DFT results

- NH4I (P-43m): HSE06 calculated direct band gap 4.67 eV
- SrAg2SiTe4 (I-42m): HSEsol calculated direct band gap 0.38 eV, crystallographic density Dx 5.84 g/cm^3
- lead sulfate (PbSO4) (C2/m): PBE calculated direct band gap 4.33 eV
- chalcopyrite-type zinc tin antimonide: HSE06 calculated direct band gap 0.49 eV; vs observed: band gap = 0.4 eV (chalcopyrite)
- KSrSb (P63/mmc): HSE06 calculated direct band gap 1.12 eV
- NaTiCl4 (Cmcm): r2SCAN+rVV10 calculated direct band gap 0.80 eV
- strontium copper tellurate (Sr2CuTeO6) (I4/m): HSE06 calculated direct band gap 3.70 eV, crystallographic density Dx 6.12 g/cm^3
- AgAu2I3 (Cmc21): HSE06 calculated direct band gap 2.49 eV